Computed values

Li₂CdGa₂O₅ (C222)
functional: HSE06
net moment: 0.00 μB per atom